Computed values

Rh8Ir (#139), at 4 GPa by PBEsol+DMFT => electronic heat capacity coefficient 29.655 mJ/(mol K²)
TiAl4 (#166) by PBEsol+DMFT => electronic heat capacity coefficient 7.010 mJ/(mol K²)